We ran r²SCAN on Ag₂HgGeS₄ (Pc, no. 7) and found that its static relative permittivity is 12.8.
We ran r2SCAN+U and HSE06 on the strontium tantalum vanadium oxide Sr₂TaVO₆ (I4/m, no. 87) and found that its static relative permittivity is 25.8.